DFT results

crystal & space group & functional & shear modulus [GPa] & Young's modulus [GPa] & Poisson ratio & density [g/cm³] & hydrostatic bulk modulus [GPa] & universal anisotropy index \\
\hline
FeSn2F6 & P-1 & r2SCAN+U+rVV10 & 17.0 & 43.0 & 0.27 & 5.16 & 25.8 & 1.4 \\